We ran MACE-MPA-0 (machine-learned potential) on CrN (space group I4/mmm) and found that its cell volume V is 34.61 Å³ and its number of atoms in the cell is 4. We ran r²SCAN on CaPt6B3 (space group P-6m2) and found that its volume of the unit cell is 155.9 Å³ and its number of formula units Z is 1. We ran HSE06 on Ti$_3$VW$_2$Rh$_3$Ga$_3$ (space group Imm2) (remark: not the ground state) and found that its unit cell volume (24 atoms) is 353.1 Å³ and its volume per atom is 14.71 Å³. We ran HISS on PbTiH4 (space group R-3m) and found that its cell volume V (hexagonal axes) is 197.4 Å³ and its number of formula units Z is 3. We ran r2SCANh on Ac$_4$AsP$_3$ (space group Pm-3m) and found that its unit-cell volume (8 atoms) is 255.5 Å³ and its volume per atom is 31.94 Å³. When L12 Ni$_3$Pd is calculated with SevenNet-l3i5 (machine-learned potential), the cell volume V (Z = 1) is 48.56 Å³. When GaTeI (space group Pnma) is calculated with r2SCAN+rVV10, the unit cell volume is 418.4 Å³ and the number of formula units Z is 4. When Y2Pd2Ge (space group Immm) is calculated with OFR2, the unit cell volume (10 atoms) is 200.6 Å³. When cubic V$_3$Si is calculated with LAK, the volume of the conventional unit cell is 106.2 Å³ and the number of formula units Z is 2. We ran HISS+SOC on K$_2$ThSb$_2$ (space group P-3m1) and found that its unit cell volume is 190.6 Å³ and its number of formula units Z is 1. When Ti$_2$RuBe (space group P4/mmm) is calculated with r²SCAN, the volume of the conventional unit cell is 54.44 Å³ and the number of atoms in the cell is 4. We ran PET-OMAD-S (machine-learned potential) on SnHgSTe (space group Pmm2) and found that its unit-cell volume (Z = 1) is 108.2 Å³ and its volume per atom is 27.05 Å³. When Be3Hg2ZnS6 (space group P3m1) is calculated with SevenNet-l3i5+D3(BJ) (machine-learned potential), the volume of the unit cell is 220.4 Å³ and the number of atoms in the cell is 12. We ran r2SCANh on Al$_4$GaNAs$_4$ (space group I-4) and found that its unit cell volume (Z = 2) is 388.9 Å³. When Mn$_2$Ni$_5$Pt (space group Pbam) is calculated with r²SCAN, the unit cell volume (16 atoms) is 190.1 Å³. We ran GGA-PBEsol on TaTiSn$_2$C$_4$ (space group P3m1) and found that its unit cell volume (8 atoms) is 117.3 Å³ and its volume per atom is 14.67 Å³. When Cu (space group Fm-3m) is calculated with GGA-PBEsol, the cell volume V is 45.28 Å³ and the number of atoms in the cell is 4. We ran PBE+D3(BJ) on InTe (space group R3m) and found that its unit cell volume (hexagonal axes) is 422.1 Å³ and its number of atoms in the cell is 12. When Sc$_2$CBrCl (space group P3m1) is calculated with r2SCAN+rVV10, the cell volume V (Z = 1) is 94.85 Å³ and the volume per atom is 18.97 Å³. We ran r²SCAN on KVCl$_3$ (space group P6$_3$/mmc) and found that its conventional cell volume is 248.4 Å³, its number of atoms in the cell is 10 and its volume per atom is 24.84 Å³. We ran GGA-PBEsol on Zn$_2$Y$_3$InGe$_2$N$_8$ (space group C2) and found that its volume of the conventional unit cell is 454.4 Å³ and its number of atoms in the cell is 32. We ran r²SCAN on HgGeSe (space group Pmmn) (remark: doubtful: it relaxed to a cell whose proportions differ from the given one's by over 8%) and found that its unit cell volume is 164.7 Å³ and its number of formula units Z is 2. We ran r²SCAN on ScCo$_5$ (space group P6/mmm) and found that its volume of the unit cell (Z = 1) is 77.64 Å³ and its volume per atom is 12.94 Å³. We ran rev-vdW-DF2 on Na2ZrS3 (space group Immm) and found that its unit-cell volume (Z = 2) is 243.6 Å³. When Mg$_2$Zn$_3$O$_5$ (space group R3m) is calculated with GGA-PBE, the cell volume (hexagonal axes) is 371.4 Å³ and the number of formula units Z is 3. We ran r²SCAN on anti-CdI2-type Ta$_2$C and found that its conventional cell volume is 41.41 Å³ and its number of formula units Z is 1. When C$_6$H$_{16}$O$_{14}$ (space group P-1) is calculated with rVV10, the volume of the unit cell (Z = 1) is 265.1 Å³ and the volume per atom is 7.365 Å³. When AgCu$_7$ (space group P2/m) is calculated with GGA-PBEsol, the unit cell volume is 96.28 Å³, the number of atoms in the cell is 8 and the volume per atom is 12.04 Å³. We ran rVV10 on MnSeTe (space group P3m1) and found that its cell volume is 71.58 Å³ and its number of formula units Z is 1. We ran PET-MAD-S 1.6 (machine-learned potential) on In2Ga2SeTe3 (space group Cm) and found that its unit cell volume is 425.8 Å³ and its number of atoms in the cell is 16. When KTi2NbO6 (space group C2/m) is calculated with GGA-PBEsol, the volume of the conventional unit cell is 509.9 Å³, the number of formula units Z is 4 and the volume per atom is 12.75 Å³. When BaY2O4 (space group Pnma) is calculated with r²SCAN, the unit-cell volume is 436.2 Å³, the number of atoms in the cell is 28 and the volume per atom is 15.58 Å³.